BaMg4Ga2Si [P4/mmm] / DFT (LDA) / formation energy per atom: -0.30 eV per atom